First-principles data

Task: estimate the DFT (PBEsol) result for HfTi2Co3Ge2Si in Pm.
Answer: mean distance from Ti to its 15 nearest neighbours 2.858 Å and mean distance from Hf to its 15 nearest neighbours 2.879 Å